* Al4CaSi2O11 (Cc, monoclinic): DFT (r2SCAN) field gradient Vzz (Ca) -1.45 ×10²¹ V/m², field gradient's asymmetry (Ca) 0.12, quadrupole coupling size (Ca) 1.43 MHz, highest NQR line (Ca) 0.306 MHz